Calculated properties

Calculations on FePd2PtNi4 [Pmmm] (on the lattice of FeCo2PtNi4) with PBEsol yield a total magnetic moment per atom of 0.7 μ_B/atom. Calculations on V₂MgAg₂BaO₈ [P-3, No. 147] with r²SCAN yield a Raman shift Δν̃ of the most intense peak of 854 cm^-1, an area % of the strongest Raman peak of 40, a Raman scattering efficiency S of the strongest mode of 660 ×10⁻⁹ per cm per sr, a combined scattering efficiency of all Raman-active modes of 1700 ×10⁻⁹ per cm per sr and an average electronic dielectric constant of 4.21. Calculations on the (10-12) AgEuP surface [P6₃/mmc, No. 194] (terminated by AgP over 2 Eu) with r²SCAN yield an out-of-plane displacement of outer silver atoms (positive away from the slab centre) of -0.08 Å and an out-of-plane displacement of outer phosphorus atoms (positive away from the slab centre) of -0.30 Å. Calculations on electron carriers in ScNaGe₂O₆ pyroxene with r2SCAN + spin-orbit coupling yield a peak relaxation-time-normalized power factor at 300 K of 2.9 ×10¹⁰ W/(m K² s), a peak relaxation-time-normalized power factor at 600 K of 7.9 ×10¹⁰ W/(m K² s) and a peak relaxation-time-normalized power factor at 900 K of 14 ×10¹⁰ W/(m K² s). Calculations on Si vacancy in Zn2SiO4 [I-42d] (in the growth that favours it most) with r2SCAN with HSE06 band edges yield a ΔE_f(q = +2) with the Fermi energy at the VBM of 3.43 eV, a ΔE_f(q = +1) with the Fermi energy at the VBM of 4.84 eV, a ΔE_f(q = 0) with the Fermi energy at the VBM of 6.99 eV and a ΔE_f(q = -1) with the Fermi energy at the VBM of 9.61 eV. Calculations on AuAgY₂S₄ [P-6m2, No. 187] with HSE06 yield a calculated bandgap of 2.8 eV. With HSE06, we obtain for Pb4SSe3 [Cmmm] (remark: doubtful) a CBM effective mass of 0.16 m_0. Calculations on Ge3Te4 [R-3m] (at 3 GPa) with rev-vdW-DF2 (remark: doubtful) yield a density of states N(E) averaged over approximately E_F ± 0.2 eV of 0.522 states/eV per atom. Calculations on LaRuP [P213] with r²SCAN yield a main component V_zz of the EFG tensor at La of 0.41 ×10²¹ V/m², a quadrupole asymmetry parameter for lanthanum of 0.00, an absolute value of the nuclear quadrupole coupling constant of lanthanum of 2.06 MHz, a highest NQR transition frequency for La of 0.441 MHz, a main component V_zz of the EFG tensor at Ru of 10.7 ×10²¹ V/m² and a quadrupole asymmetry parameter for ruthenium of 0.00. Calculations on TiPbSc₂O₆ [R3, No. 146] with DD-r2SCANH+SOC yield a calculated bandgap of 4.1 eV. With HSE06, we obtain for ZnGeP₂O₈ [C2/m, No. 12] a calculated E_g (direct) of 5.53 eV and a calculated E_g^SOC of 5.14 eV. With r²SCAN, we obtain for FeAg₂S₃ [Cc, No. 9] a shear modulus of 10 GPa and a Young's modulus of 28 GPa.